Within r²SCAN, Dy2Al [Pnma] is found to have a mean interband ε2 from 800 to 2500 nm of 36.
Within r²SCAN, SrPdGeSi2 [I4mm] is found to have a mean interband ε2 from 800 to 2500 nm of 37.
NiV2S6 [C2/m] was studied in r²SCAN+rVV10, where its mean interband ε2 from 800 to 2500 nm equals 9.4.
Within r²SCAN, Ba2Pd6SnB [R-3m] is found to have a mean interband ε2 from 800 to 2500 nm of 30.
BaPtAgSb2 [P4/nmm] was studied in r²SCAN+rVV10, where its mean interband ε2 from 800 to 2500 nm equals 23.
Zr2Rh5Sn [Pbam] was studied in r²SCAN, where its mean interband ε2 from 800 to 2500 nm equals 25.
Ni3Ge4 [C2/m] was studied in r²SCAN, where its mean interband ε2 from 800 to 2500 nm equals 38.
HfGaGe [Cmcm] was studied in r²SCAN, where its mean interband ε2 from 800 to 2500 nm equals 25.